Calculated properties

Ge4SiS6 (space group Cc)
functional: r²SCAN+D4
energy barrier for interlayer sliding: 6.72 meV/Å^2
sliding barrier ΔE_slide (larger value if there are two inequivalent gaps): 6.72 meV/Å^2

Ru3PdAl4 (space group Pmmm)
functional: PET-MAD-S 1.6 (machine-learned potential)
incompressibility: 194 GPa